## Cr [Im-3m]
DFT-r2SCAN results
average linear CTE at 300 K: 6.075 ppm/°C
thermodynamic Grüneisen parameter γth at 300 K: 1.578
Cp (300 K): 22.41 J/(mol K)
S_298.15: 21.84 J/(mol K)
experiment: linear thermal expansion coefficient 6.5 10⁻⁶/K (bcc, 298 K, approximate), Grüneisen parameter 0.9 (298 K, heat capacity taken from Debye model, expansion and bulk modulus), heat capacity 23.3 J/(mol K) (bcc, 293 K), standard entropy 23.77 J/(mol K)

## Ir3Co4 [Immm], at 6 GPa
PBEsol+DMFT results
linear specific heat coefficient γ: 50.554 mJ/(mol K²)

## Dy₂Al₃Ge₄ [Cmce, no. 64]
DFT-r2SCAN results
E_hull: 55 meV per atom
DOS(EF): 0.23 per eV per atom
bare Sommerfeld coefficient: 4.86 mJ/(mol K²)
ρ: 6.73 g cm⁻³

## CeBiOSe₂ [P4/nmm, no. 129]
DFT-r2SCAN results
E_hull: 5 meV per atom
cohesion energy: 4.72 eV/atom
DOS(EF): 0.71 per eV per atom
bare Sommerfeld coefficient: 8.30 mJ/(mol K²)
ρ: 7.12 g cm⁻³
E_form (SOC): -1.850 eV/atom